According to r²SCAN, MoGeSi (space group Pnma) has a cell volume of 178.6 Å³ and a number of formula units Z of 4. At the r²SCAN level, Sr3Y2Pd5 (space group P4/mmm) shows a unit cell volume of 238.4 Å³ and a number of atoms in the cell of 10. At the GFN1-xTB (tight binding) level, In6BP4As3 (space group R3m) shows a unit-cell volume (hexagonal axes) of 1055 Å³ and a number of atoms in the cell of 42. At the PET-OMat-S (machine-learned potential) level, SnWO5 (space group Pm) shows a cell volume V of 99.57 Å³, a number of atoms in the cell of 7 and a volume per atom of 14.22 Å³. According to GGA-PBEsol, TiCo3CuAl (space group Amm2) has a volume of the unit cell (12 atoms) of 139.9 Å³ and a volume per atom of 11.65 Å³. According to r²SCAN, Zn5S3Se2 (space group I-4m2) has a unit cell volume of 415.8 Å³, a number of formula units Z of 2 and a volume per atom of 20.79 Å³. At the GGA-PBEsol level, NbW4Mo (space group P3m1) shows a volume of the conventional unit cell of 95.20 Å³ and a number of formula units Z of 1. At the GGA-PBEsol level, BaZn2GeAs (space group I4mm) shows a unit cell volume of 215.3 Å³ and a number of formula units Z of 2. At the MACE-MPA-0 (machine-learned potential) level, NaBaCeBiO6 (space group F-43m) shows a volume of the conventional unit cell (40 atoms) of 654.8 Å³ and a volume per atom of 16.37 Å³. According to LDA, Cd5S3Se2 (space group I-4m2) has a unit cell volume of 512.3 Å³ and a number of formula units Z of 2. According to SevenNet-0 (machine-learned potential), BaZrHf2O7 (space group C2) has a unit-cell volume of 302.1 Å³ and a number of formula units Z of 2. At the GGA-PBE level, TlSe-type TlInSe2 shows a volume of the conventional unit cell of 477.1 Å³, a number of atoms in the cell of 16 and a volume per atom of 29.82 Å³. According to r2SCAN+rVV10, BN (space group P-6m2) has a unit cell volume (Z = 2) of 34.96 Å³. According to MACE-MPA-0 (machine-learned potential), VSn2 (space group Fddd) has a cell volume of 980.1 Å³ and a number of formula units Z of 16. At the r2SCAN+rVV10 level, SiTe (space group R-3m) shows a unit cell volume (hexagonal axes) of 310.2 Å³ and a number of atoms in the cell of 12. At the GGA-PBEsol level, Si5C4Ge (space group R3m) shows a unit-cell volume (hexagonal axes) of 358.9 Å³ and a number of atoms in the cell of 30. At the PET-OMAD-S (machine-learned potential) level, Cd5BeSe6 (space group P-3m1) shows a conventional cell volume (Z = 1) of 251.8 Å³. According to HSE, ZnHg3S4 (space group Amm2) has a conventional cell volume of 409.4 Å³ and a number of atoms in the cell of 16. According to GGA-PBE, LaScO3 (space group I4/mcm) has a cell volume V of 268.9 Å³ and a number of atoms in the cell of 20. According to GGA-PBE, In2CN (space group P4/mmm) has a unit cell volume of 54.24 Å³, a number of atoms in the cell of 4 and a volume per atom of 13.56 Å³. At the GGA-PBEsol level, CaAg2 (space group Imma) shows a cell volume V (12 atoms) of 267.6 Å³. At the SevenNet-0 (machine-learned potential) level, VPt4Ni3Si4 (space group Pm) shows a volume of the conventional unit cell of 158.6 Å³, a number of atoms in the cell of 12 and a volume per atom of 13.22 Å³. At the r²SCAN level, LaRuSi (space group P4/nmm) shows a cell volume of 129.7 Å³ and a number of atoms in the cell of 6. At the r²SCAN level, Rb3Ba2PaO6 (space group C2/m) shows a volume of the conventional unit cell (24 atoms) of 496.8 Å³.